Simulation summary

| compound | space group | functional | result |
|---|---|---|---|
| LiZnSb | F-43m | r²SCAN | powder SHG coefficient 186 pm/V; max. d_SHG (all polarizations parallel) 254 pm/V; index of refraction (n) 3.529; Miller's rule coefficient Δ 0.124 pm/V |
| orthorhombic PaLiNaTe3 | Cmcm | r2SCAN+rVV10 | average atomic basin volume of sodium from Bader analysis 11.2 Å3; average atomic basin volume of lithium from Bader analysis 3.7 Å3; average atomic basin volume of protactinium from Bader analysis 23.5 Å3; average atomic basin volume of tellurium from Bader analysis 48.8 Å3 |